Simulation summary

## GeSiTe$_8$W$_2$ in Pmmm, #47
PET-OMAD-S (machine-learned potential) results
volume of the conventional unit cell: 333.9 Å³
number of atoms in the cell: 12
volume per atom: 27.82 Å³